| compound | symmetry | case | functional | remark | result |
|---|---|---|---|---|---|
| Sr2OTe | P4/nmm | - | HSEsol | - | net magnetization 0.00 μB/atom |
| ZnSnAsP | I212121 | - | r2SCAN | - | thermal-expansion term (dE_g/dT)_TE at 300 K -0.09 meV/K; ΔEg from zero-point lattice expansion -22 meV; implicit (lattice dilation) shift of Eg at 300 K from its static-lattice value -36 meV |
| Y4Sc2C3S3 | C2/c | - | r2SCAN | - | normalized first moment of the occupied S 3p projected density of states about the VBM -3.42 eV |
| Zn3GaRhO6 | R3m | p-type carriers | HSE06 with spin–orbit coupling | The holes are so heavy that they may hop rather than move in bands, which the calculation assumes | absolute Seebeck coefficient S(T = 600 K) at doping level N = 1e+18 cm⁻³ 770 uV/K; absolute Seebeck coefficient S(T = 600 K) at doping level N = 1e+19 cm⁻³ 571 uV/K; absolute Seebeck coefficient S(T = 600 K) at doping level N = 1e+20 cm⁻³ 372 uV/K; absolute Seebeck coefficient S(T = 600 K) at doping level N = 1e+21 cm⁻³ 162 uV/K |
| Ni9Zn2Ga7 | Cmmm | - | r2SCAN | - | density ρ 8.92 g cm⁻³; decomposition energy (negative if stable) 27 meV per atom; cohesive energy 3.93 eV/atom; Fermi-level density of states 0.46 per eV per atom |
| Cu2ZnO4 | I41/a | - | r2SCAN | - | mean atomic volume 10.2 A^3/atom |
| V10Ga6N | P-31m | - | r2SCAN | - | magnitude of CQ(N) 0.069 MHz; N NQR frequency ν_NQR (highest line) 0.052 MHz |
| ordered ZnTe0.25Se0.75 | R3m | Te-on-Zn antisite defect, crystallographic site 3a located at 0, 0, 0.49 | r2SCAN+rVV10 with HSE06 band edges | further charges may be stable | no. of unpaired electrons for defect charge +1 1; no. of unpaired electrons for defect charge 0 0.00; no. of unpaired electrons for defect charge -1 1; no. of unpaired electrons for defect charge -2 0.00 |